r²SCAN gives ScIrGe (Pnma, No. 62) a cell volume of 199.9 Å³ and a number of formula units Z of 4.
r²SCAN gives Co$_2$Pd$_6$Ni (Fmmm, No. 69) a conventional cell volume (36 atoms) of 495.4 Å³ and a volume per atom of 13.76 Å³.
r²SCAN gives SrPdZnGa (R3m, No. 160) a volume of the unit cell (hexagonal axes, Z = 3) of 273.4 Å³.
r²SCAN predicts that Gd$_2$In (P6$_3$/mmc, No. 194) has a unit cell volume (Z = 2) of 173.2 Å³.